Calculated properties

| Crystal | Space group | Theory | Result |
|---|---|---|---|
| ferroelectric RbH2PO4 | Fdd2 | DFT (r2SCAN) | Rb phonon band center 79 cm^-1; H phonon band center 1547 cm^-1; P phonon band center 623 cm^-1; O phonon band center 493 cm^-1 |
| Fe$_{2}$(PO$_{4}$)$_{3}$ | R-3c | r2SCAN+U | first moment of the normalized phonon density of states 433 cm^-1; θ$_{D}$ (from mean phonon frequency) 831 K; maximum phonon gap width Δω$_{max}$ 462 cm^-1; zero-point vibrational energy (ZPVE) 80.5 meV/atom; specific heat at constant volume at 298 K 0.752 kJ/(kg K) |
| zinc-blende BeO | - | DFT (r2SCAN) | Be phonon band center 696 cm^-1; O phonon band center 572 cm^-1 |
| barium titanium phosphide (Ba$_{4}$TiP$_{4}$) | P-43n | r2SCAN+rVV10 | Ba phonon band center 79 cm^-1; Ti phonon band center 259 cm^-1; P phonon band center 205 cm^-1 |
| zinc beryllium telluride (ZnBeTe$_{2}$) | Pmn2$_{1}$ | r2SCAN+rVV10 | Zn phonon band center 147 cm^-1; Be phonon band center 421 cm^-1; Te phonon band center 119 cm^-1 |
| strontium rhodium iridium oxide (SrRhIrO$_{6}$) | P312 | DFT (r2SCAN) | Sr phonon band center 121 cm^-1; Rh phonon band center 250 cm^-1; Ir phonon band center 187 cm^-1; O phonon band center 433 cm^-1 |
| Ni4Ir | I4/m | DFT (r2SCAN) | Ni phonon band center 204 cm^-1; Ir phonon band center 132 cm^-1 |
| Al2(SeO3)3 | P63/m | DFT (r2SCAN) | Al phonon band center 407 cm^-1; Se phonon band center 276 cm^-1; O phonon band center 471 cm^-1 |
| Li(O$_{2}$)$_{4}$ | R-3m | DFT (r2SCAN) | Li phonon band center 278 cm^-1; O phonon band center 368 cm^-1 |
| sulvanite Cu3NbS4 | P-43m | DFT (r2SCAN) | Cu phonon band center 128 cm^-1; Nb phonon band center 241 cm^-1; S phonon band center 268 cm^-1 |
| double perovskite Cs$_{2}$NaScF$_{6}$ | - | DFT (r2SCAN) | Cs phonon band center 75 cm^-1; Na phonon band center 171 cm^-1; Sc phonon band center 306 cm^-1; F phonon band center 242 cm^-1 |
| α-Gd$_{2}$NCl$_{3}$ | - | DFT (r2SCAN) | Gd phonon band center 121 cm^-1; N phonon band center 473 cm^-1; Cl phonon band center 161 cm^-1 |
| Ba$_{3}$SrSb$_{2}$O$_{9}$ | P-1 | DFT (r2SCAN) | Ba phonon band center 87 cm^-1; Sr phonon band center 172 cm^-1; Sb phonon band center 237 cm^-1; O phonon band center 389 cm^-1 |
| SnVO4 | I41md | r2SCAN+U | Sn phonon band center 211 cm^-1; V phonon band center 285 cm^-1; O phonon band center 457 cm^-1 |
| indium iodide (InI) | Cmcm | r2SCAN+rVV10 | In phonon band center 52 cm^-1; I phonon band center 61 cm^-1 |
| In$_{8}$SbAs$_{7}$ | F-43m | r2SCAN+rVV10 | In phonon band center 119 cm^-1; Sb phonon band center 134 cm^-1; As phonon band center 170 cm^-1 |
| Cu$_{2}$HgSiTe$_{2}$Se$_{2}$ | Fmm2 | r2SCAN+rVV10 | first moment of the normalized phonon density of states 146 cm^-1; θ$_{D}$ (from mean phonon frequency) 281 K; maximum phonon gap width Δω$_{max}$ 143 cm^-1; zero-point vibrational energy (ZPVE) 27.2 meV/atom; specific heat at constant volume at 298 K 0.245 kJ/(kg K) |
| scandium ruthenium phosphide (ScRu$_{6}$P$_{4}$) | P-6m2 | DFT (r2SCAN) | Sc phonon band center 165 cm^-1; Ru phonon band center 192 cm^-1; P phonon band center 330 cm^-1 |
| LaCu3S3 | P-31m | DFT (r2SCAN) | La phonon band center 116 cm^-1; Cu phonon band center 104 cm^-1; S phonon band center 248 cm^-1 |
| tetragonal CsAuBr3 perovskite | I4/mmm, #139 | r2SCAN+rVV10 | Cs phonon band center 44 cm^-1; Au phonon band center 96 cm^-1; Br phonon band center 99 cm^-1 |
| RbBi(SCN)$_{4}$ | P2$_{1}$2$_{1}$2 | DFT (r2SCAN) | Rb phonon band center 55 cm^-1; Bi phonon band center 77 cm^-1; C phonon band center 755 cm^-1; N phonon band center 555 cm^-1; S phonon band center 225 cm^-1 |
| yttrium aluminum oxide (YAlO$_{3}$) | R-3c | DFT (r2SCAN) | Y phonon band center 169 cm^-1; Al phonon band center 447 cm^-1; O phonon band center 463 cm^-1 |
| magnesium cadmium telluride (MgCd$_{3}$Te$_{4}$) | P-43m | r2SCAN+rVV10 | Mg phonon band center 229 cm^-1; Cd phonon band center 95 cm^-1; Te phonon band center 104 cm^-1 |
| BaSrSiS4 | P21/m | r2SCAN+rVV10 | Ba phonon band center 81 cm^-1; Sr phonon band center 108 cm^-1; Si phonon band center 403 cm^-1; S phonon band center 229 cm^-1 |
| Sn$_{4}$SeS$_{5}$ | C2/m | r2SCAN+rVV10 | Sn phonon band center 109 cm^-1; Se phonon band center 125 cm^-1; S phonon band center 197 cm^-1 |
| calcium silver fluoride (Ca$_{2}$AgF$_{6}$) | P-1 | DFT (r2SCAN) | Ag phonon band center 145 cm^-1; Ca phonon band center 224 cm^-1; F phonon band center 266 cm^-1 |
| Zn2P2Se6 | R-3 | r2SCAN+rVV10 | Zn phonon band center 99 cm^-1; P phonon band center 378 cm^-1; Se phonon band center 141 cm^-1 |
| barium thulium sulfide (BaTm$_{2}$S$_{4}$) | Pnma | r2SCAN+rVV10 | Ba phonon band center 96 cm^-1; Tm phonon band center 107 cm^-1; S phonon band center 232 cm^-1 |
| In$_{2}$GeSe | I-42d | r2SCAN+rVV10 | In phonon band center 111 cm^-1; Ge phonon band center 176 cm^-1; Se phonon band center 135 cm^-1 |
| Cr$_{4}$Se$_{3}$S$_{3}$ | R3 | DFT (r2SCAN) | Cr phonon band center 220 cm^-1; Se phonon band center 164 cm^-1; S phonon band center 266 cm^-1 |
| magnesium cadmium sulfide (Mg$_{2}$CdS$_{3}$) | Fdd2 | DFT (r2SCAN) | Mg phonon band center 260 cm^-1; Cd phonon band center 99 cm^-1; S phonon band center 242 cm^-1 |
| hafnium titanium sulfide (HfTiS$_{4}$) | C2/m | r2SCAN+rVV10 | Hf phonon band center 109 cm^-1; Ti phonon band center 189 cm^-1; S phonon band center 258 cm^-1 |